Simulation summary

When gamma-NaAlO2 is calculated with r2SCAN, the vibrational entropy (50 K) is 4.0 J/(mol K), the vibrational entropy (100 K) is 16.8 J/(mol K), the vibrational entropy (200 K) is 46.0 J/(mol K), the vibrational entropy (298 K) is 71.6 J/(mol K), the vibrational entropy (600 K) is 128.8 J/(mol K) and the vibrational entropy (1000 K) is 176.8 J/(mol K). Experimentally, NaAlO2 (Pna21) has a standard entropy of 70.7 J/(mol K) (298 K).
We ran r2SCAN on Mn5Co6As (space group Immm) and found that its energy above hull is 41 meV/atom, its cohesive energy is 4.12 eV/atom, its states at Fermi level is 0.57 per eV per atom, its unenhanced Sommerfeld coefficient is 16.2 mJ/(mol K²) and its density is 8.41 g/cm³.
We ran a learned potential, quasi-harmonic to first order, at constant pressure, without any electrons' part, on a structure that the potential relaxed and DFT didn't on CaAl4As4 (space group P-3m1) and found that its heat capacity at constant pressure at 300 K by a learned potential is 202.5 J/(mol K).
We ran r2SCAN on MgAu5Zn (space group P4/mmm) and found that its energy above hull is 27 meV/atom, its cohesive energy is 3.18 eV/atom, its states at Fermi level is 0.29 per eV per atom, its unenhanced Sommerfeld coefficient is 4.83 mJ/(mol K²), its density is 14.41 g/cm³ and its formation energy with spin-orbit coupling is -0.285 eV/atom.
When Sr2Cu3O4Br2 (space group I4/mmm) is calculated with r2SCAN, the vibrational entropy (50 K) is 37 J/(mol K), the vibrational entropy (100 K) is 111 J/(mol K), the vibrational entropy (200 K) is 235 J/(mol K), the vibrational entropy (298 K) is 324 J/(mol K), the vibrational entropy (600 K) is 503 J/(mol K) and the vibrational entropy (1000 K) is 639 J/(mol K).
We ran r2SCAN+U on Ca2CoTiO6 (space group P21/c) and found that its vibrational entropy (50 K) is 5 J/(mol K), its vibrational entropy (100 K) is 32 J/(mol K), its vibrational entropy (200 K) is 109 J/(mol K), its vibrational entropy (298 K) is 178 J/(mol K), its vibrational entropy (600 K) is 330 J/(mol K) and its vibrational entropy (1000 K) is 451 J/(mol K).
We ran PBEsol+DMFT on Zr6AlCrO2 (space group Amm2) (external pressure of 2 GPa) and found that its electronic heat capacity coefficient γ is 19.61 mJ/(mol K²).
We ran r2SCAN on Sr3Zn2In2Ge4 (space group P-3m1) and found that its energy above hull is 3 meV/atom, its cohesive energy is 3.13 eV/atom, its states at Fermi level is 0.05 per eV per atom, its unenhanced Sommerfeld coefficient is 1.3 mJ/(mol K²) and its density is 5.42 g/cm³.
We ran r2SCAN on Rh5PtGa4 (space group P4/mmm) and found that its energy above hull is 29 meV/atom, its cohesive energy is 5.00 eV/atom, its states at Fermi level is 0.59 per eV per atom, its unenhanced Sommerfeld coefficient is 13.9 mJ/(mol K²), its density is 11.91 g/cm³ and its formation energy with spin-orbit coupling is -0.571 eV/atom.
When Ag2CdSnTe4 (space group I-4) is calculated with r2SCAN+rVV10, harmonic, at constant volume, the harmonic heat capacity at 298 K by r2SCAN is 194.4 J/(mol K).
We ran r2SCAN on FeIrSe4 (space group P21/c) and found that its energy above hull is 69 meV/atom, its cohesive energy is 3.96 eV/atom, its states at Fermi level is 0.17 per eV per atom, its unenhanced Sommerfeld coefficient is 2.34 mJ/(mol K²), its density is 8.47 g/cm³ and its formation energy with spin-orbit coupling is -0.304 eV/atom.
We ran r2SCAN on Sr3Ni2Si3 (space group Cmcm) and found that its energy above hull is 129 meV/atom, its cohesive energy is 4.01 eV/atom, its states at Fermi level is 0.59 per eV per atom, its unenhanced Sommerfeld coefficient is 11.20 mJ/(mol K²) and its density is 4.37 g/cm³.
When Cs2Sn2As2Se (space group C2/m) is calculated with r2SCAN+rVV10, the energy above hull is 112 meV/atom, the cohesive energy is 3.06 eV/atom, the states at Fermi level is 0.24 per eV per atom, the unenhanced Sommerfeld coefficient is 3.92 mJ/(mol K²), the density is 4.76 g/cm³ and the formation energy with spin-orbit coupling is -0.581 eV/atom.
When In2GaAl2As5 (space group I-4m2) is calculated with r2SCAN, the lowest optical phonon at the zone centre (negative if imaginary) is 49.49 cm⁻¹, the mean linear thermal expansion coefficient at 300 K is 4.657 10⁻⁶/K, the mean Grüneisen parameter at 300 K is 0.618, the heat capacity at constant pressure at 300 K is 230.2 J/(mol K) and the entropy at 298.15 K is 330.9 J/(mol K).
When MnSeO3 (space group P21/c) is calculated with r2SCAN+U, the vibrational entropy (50 K) is 13.5 J/(mol K), the vibrational entropy (100 K) is 39.0 J/(mol K), the vibrational entropy (200 K) is 84.5 J/(mol K), the vibrational entropy (298 K) is 120.5 J/(mol K), the vibrational entropy (600 K) is 195.5 J/(mol K) and the vibrational entropy (1000 K) is 256.5 J/(mol K).
We ran r2SCAN on Ni3P (space group Pnma) and found that its energy above hull is 20 meV/atom, its cohesive energy is 4.75 eV/atom, its states at Fermi level is 0.56 per eV per atom, its unenhanced Sommerfeld coefficient is 5.28 mJ/(mol K²) and its density is 7.93 g/cm³. Measurements on Ni3P (I-4) find a Sommerfeld coefficient of 5.76 mJ/(mol K²) (single crystal) and a density of 7.66 g/cm³ (X-ray).